Q: What does DFT (r2SCAN) give for NdThCo4 [Pmmm] (remark: 4f moments left out)?
A: The total spin moment is 0.00 μB/formula unit.

Q: What does r²SCAN+D3(BJ) give for MgCdVO₄ [Cm] (remark: another spin order may be lower)?
A: The magnetic moment is 1.00 μB per formula unit.

Task: estimate the r²SCAN+rVV10 result for CsCl-type LiPb.
Answer: total magnetization 0.00 μB per formula unit

Q: What does DFT (r2SCAN) give for WSi [P4/nmm]?
A: The net magnetic moment is 0.00 μB per formula unit.

Task: estimate the r²SCAN+D4 result for Ag₂HfBr₆ [R3̄].
Answer: net moment per formula unit 0.00 μB

Task: estimate the hybrid DFT (HSE06) result for Hg2WO2(TeO3)2 [C2/c].
Answer: M_tot per f.u. 0.00 μ_B

Q: What does r²SCAN+U give for K₂NaMnCl₆ [P2₁/c]?
A: The magnetic moment is 4.0 μB per formula unit.

Q: What does DFT (PBEsol) give for HfCo₃P₂ [P6/mmm] (remark: another spin order may be lower)?
A: The total magnetic moment is 0.54 μB/formula unit.

Q: What does DFT (r2SCAN) give for monoclinic europium orthosilicate?
A: The magnetic moment is 14.0 μB/formula unit.

Task: estimate the DFT (r2SCAN) result for Ca₃AlGe₃ [Imm2].
Answer: magnetic moment per formula unit 0.00 μB

Task: estimate the r²SCAN+U result for FeHPO₄ [P2₁].
Answer: magnetic moment per formula unit 0.00 μB

Q: What does hybrid DFT (HSE06) give for Sr2HgSn [Fm-3m]?
A: The total magnetic moment is 0.00 μB/formula unit.